Simulation summary

Within r2SCAN, Ca1 Ga2 Ru1 [P4/mmm] is found to have a unit cell volume (4 atoms) of 70.88 Å³. Cs2 Hg2 Te3 [C2/m] was studied in r2SCAN, where its unit cell volume equals 605.9 Å³ and its number of atoms in the cell equals 14. As1 Br5 I1 In1 Na2 [P1] was studied in PBEsol, where its unit cell volume equals 319.7 Å³ and its number of formula units Z equals 1. C$_4$H$_7$N$_3$O$_4$S [P2$_1$/c] was studied in r2SCAN+rVV10, where its unit cell volume (76 atoms) equals 690.8 Å³ and its volume per atom equals 9.090 Å³.